Li2SrPuBr8 [P-1] by r2SCAN+U → E_above_hull 39 meV per atom, ρ 4.05 g/cm³
CdScO(AsO4) [C2/c] by DFT (r2SCAN) → E_above_hull 28 meV per atom, E_coh per atom 4.94 eV/atom, ρ 4.94 g/cm³
K3Ag3Ta2S8 [C2/c] by r2SCAN+rVV10 → E_above_hull 0.0 meV per atom, E_coh per atom 4.38 eV/atom, ρ 4.08 g/cm³, E_form (SOC) -1.026 eV/atom
C16H28N2O5S [P1] by r2SCAN+rVV10 → E_above_hull 203 meV per atom, E_coh per atom 4.39 eV/atom, ρ 1.36 g/cm³
KHSO5·H2O [C2/c] by r2SCAN+rVV10 → E_above_hull 96 meV per atom, E_coh per atom 3.84 eV/atom, ρ 2.25 g/cm³
Rb2Bi2NpS6 [C2/m] by r2SCAN+rVV10 → E_above_hull 0.0 meV per atom, E_coh per atom 3.93 eV/atom, ρ 5.08 g/cm³, E_form (SOC) -1.127 eV/atom
Ca2Bi2Se5 [P-3m1] by r2SCAN+rVV10 → E_above_hull 15 meV per atom, E_coh per atom 3.83 eV/atom, ρ 5.94 g/cm³, E_form (SOC) -1.207 eV/atom
Ta2O3(TeO3)2 [P21/c] by DFT (r2SCAN) → E_above_hull 0.0 meV per atom, E_coh per atom 5.71 eV/atom, ρ 6.51 g/cm³, E_form (SOC) -2.164 eV/atom
C11H20N2O3 [P1] by r2SCAN+rVV10 → E_above_hull 101 meV per atom, E_coh per atom 4.48 eV/atom, ρ 1.31 g/cm³
Na6VF8 [Fm-3m] by r2SCAN+U → E_above_hull 6 meV per atom, ρ 2.91 g/cm³
KCoAu3(CN)6 [P312] by DFT (r2SCAN) → E_above_hull 235 meV per atom, E_coh per atom 5.17 eV/atom, ρ 4.50 g/cm³, E_form (SOC) 0.144 eV/atom [observed: density = 4.48 g/cm³ (trigonal, single crystal, measured density)]
C12H19NO2 [Cc] by r2SCAN+rVV10 → E_above_hull 91 meV per atom, E_coh per atom 4.59 eV/atom, ρ 1.41 g/cm³